Simulation summary

According to r2SCAN with independent particles and r2SCAN0's gap, at 589 nm, YHfF7 (space group P21) (gap: own, wavelength: 589, thickness: 500) has a n at 589 nm (for ħω < direct Eg) of 1.446 and a double refraction at 589 nm (if that is longer than the direct-gap wavelength) of 0.012. According to r2SCAN with independent particles and HSE06's gap, at 589 nm, gadolinium zirconate pyrochlore (gap: HSE06, wavelength: 589, thickness: 500) has a n at 589 nm (for ħω < direct Eg) of 2.085 and a double refraction at 589 nm (if that is longer than the direct-gap wavelength) of 0.000.